trigonal Na2SO3 (space group P-3, #147) | PET-OMat (a learned potential that was trained on PBE), at its own relaxed structure and not DFT's | cell volume V (12 atoms) 164.4 Å³ | volume per atom 13.70 Å³
triclinic Bi2Na6K2O4Te3 (space group P-1, #2) | r²SCAN+rVV10 | cell volume V 431.5 Å³ | number of formula units Z 1